## Zn$_5$Au$_2$Y (space group Immm)
r²SCAN results
remark: metallic, and in good metals electrons carry most of the heat
K/μ: 3.26
longitudinal wave velocity: 3.80 km s⁻¹
transverse sound velocity: 1.77 km s⁻¹
average sound velocity: 2.00 km s⁻¹
Debye temperature T$_D$: 228 K
minimum lattice contribution to the thermal conductivity: 0.60 W/mK

## TiSrN$_2$ (space group P4/nmm), $\mathrm{Al_{Ti}}$, growth conditions giving the lowest defect formation energy
r2SCAN with HSE06 band edges results
remark: further charges may be stable
defect formation energy ΔH$_D$,q (q = +1, E$_F$ = E$_V$): 2.40 eV
defect formation energy ΔH$_D$,q (q = 0, E$_F$ = E$_V$): 1.74 eV
defect formation energy ΔH$_D$,q (q = -1, E$_F$ = E$_V$): 2.23 eV